Computed values

According to PET-OMAD-S (machine-learned potential), Al3InP3As (Pmm2) has a unit cell volume (8 atoms) of 177.5 Å³.
According to HSE06, CaYZn2Ge2 (P-3m1) has a unit cell volume of 127.3 Å³, a number of atoms in the cell of 6 and a volume per atom of 21.22 Å³.
At the r²SCAN level, titanium beryllium boride (Ti5Be2B4) (Cmmm) shows a conventional cell volume of 238.7 Å³, a number of atoms in the cell of 22 and a volume per atom of 10.85 Å³.
According to PET-OMat-S (machine-learned potential), TiAl3-type Ni3Ta has a unit cell volume (8 atoms) of 98.49 Å³.
At the r²SCAN level, barium lead zirconium oxide (BaPbZr2O6) (Amm2) shows a cell volume V (Z = 2) of 295.5 Å³.
At the r²SCAN level, barium tantalum fluoride (BaTa2F12) (P1) shows a unit-cell volume of 248.4 Å³ and a number of atoms in the cell of 15.
At the r2SCAN+rVV10 level, radium palladium oxide (Ra2PdO3) (Immm) shows a volume of the unit cell of 222.9 Å³ and a number of atoms in the cell of 12.
According to r2SCAN+rVV10, ZnSb2F8 (C2/m) has a volume of the unit cell of 310.2 Å³ and a number of atoms in the cell of 22.